Computed values

r²SCAN predicts that tetragonal GeC [#136] has an elastic constant C44 of 130.5 GPa, a Vickers hardness (empirical estimate) of 19.56 GPa, a transverse speed of sound in a polycrystal of 4.805 km/s and an elastic Debye temperature of 680.2 K. MACE-MPA-0 (machine-learned potential) gives V7Cu [I4/mmm] an elastic constant C44 of 42.67 GPa, a Poisson's ratio (Hill average) of 0.367, a longitudinal speed of sound in a polycrystal of 5.738 km/s, a transverse speed of sound in a polycrystal of 2.631 km/s and an elastic Debye temperature of 374.5 K. PBEsol predicts that trigonal SnCdS₂ [#164] has an elastic constant C44 of 27.11 GPa, a Poisson's ratio (Hill average) of 0.331, a longitudinal speed of sound in a polycrystal of 4.348 km/s, a transverse speed of sound in a polycrystal of 2.183 km/s and an elastic Debye temperature of 259.8 K. rigid-ion Morse (force field) predicts that MgZnTiSnO6 [R3] has an elastic constant C44 of 46.86 GPa, a highest zone-centre vibration of the computed cell of 774.4 cm⁻¹, an energy of mixing from Zn2TiSnO6 and Mg2TiSnO6 in the R3 structure of -1.279 meV/atom, a Poisson's ratio (Hill average) of 0.306, a longitudinal speed of sound in a polycrystal of 6.747 km/s and a transverse speed of sound in a polycrystal of 3.570 km/s. LDA gives RbKCdTe [F-43m] an elastic constant C44 of 14.87 GPa, a Poisson's ratio (Hill average) of 0.273, a longitudinal speed of sound in a polycrystal of 2.724 km/s, a transverse speed of sound in a polycrystal of 1.523 km/s and an elastic Debye temperature of 155.6 K. PET-OMAD-S (machine-learned potential) gives chalcopyrite MgSnAs2 [I-42d] an elastic constant C44 of 28.58 GPa, a highest zone-centre vibration of the computed cell of 280.5 cm⁻¹, a Poisson's ratio (Hill average) of 0.316, a longitudinal speed of sound in a polycrystal of 4.154 km/s, a transverse speed of sound in a polycrystal of 2.153 km/s and an elastic Debye temperature of 237.5 K. PET-MAD-S 1.6+D3(BJ) (machine-learned potential) gives ScAgTe2 [P-3m1] an elastic constant C44 of 10.85 GPa, a Poisson's ratio (Hill average) of 0.396, a longitudinal speed of sound in a polycrystal of 3.402 km/s, a transverse speed of sound in a polycrystal of 1.414 km/s and an elastic Debye temperature of 161.3 K. PBEsol predicts that trigonal Ga₃AlSbAs₃ [#156] has an elastic constant C44 of 30.24 GPa, a Poisson's ratio (Hill average) of 0.260, a Vickers hardness (empirical estimate) of 5.512 GPa, a longitudinal speed of sound in a polycrystal of 4.740 km/s, a transverse speed of sound in a polycrystal of 2.698 km/s and an elastic Debye temperature of 309.0 K. MEAM (force field) gives tetragonal MnCo₃ [#139] an elastic constant C44 of 90.08 GPa, a Poisson's ratio (Hill average) of 0.331, a longitudinal speed of sound in a polycrystal of 5.751 km/s, a transverse speed of sound in a polycrystal of 2.892 km/s and an elastic Debye temperature of 431.9 K. MACE-MPA-0 (machine-learned potential) predicts that rhombohedral MgSc₂SiO₆ [#148] has an elastic constant C44 of 75.70 GPa, a Poisson's ratio (Hill average) of 0.235, a longitudinal speed of sound in a polycrystal of 8.246 km/s, a transverse speed of sound in a polycrystal of 4.855 km/s and an elastic Debye temperature of 738.6 K. PET-OMAD-S (machine-learned potential) gives tetragonal MgAg₂SnS₄ [#111] an elastic constant C44 of 25.26 GPa, a Poisson's ratio (Hill average) of 0.357, a longitudinal speed of sound in a polycrystal of 4.336 km/s, a transverse speed of sound in a polycrystal of 2.046 km/s and an elastic Debye temperature of 240.4 K. MACE-MPA-0 (machine-learned potential) gives rhombohedral Al₅B₂P₂As₅ [#160] an elastic constant C44 of 33.62 GPa, a Poisson's ratio (Hill average) of 0.319, a Vickers hardness (empirical estimate) of 5.264 GPa, a longitudinal speed of sound in a polycrystal of 6.093 km/s, a transverse speed of sound in a polycrystal of 3.143 km/s and an elastic Debye temperature of 386.4 K.